First-principles data

At the BLYP level, Heusler VCo2Al shows a computed band-gap energy of 0.00 eV.

According to r2SCAN, Ba2CeBiO6 (R-3) has a magnetic moment of 0.00 μB per atom.

At the r2SCAN level, beta-SrGe(PO4)2 shows a computed Eg^dir of 5.44 eV.

According to PBEsol, tetragonal Cs2RbTlCl4 (I4/mmm) (+2% strain along the [001] axis, no transverse cell relaxation) (remark: without LO-TO splitting) has a highest Γ-point phonon frequency of 134 cm⁻¹.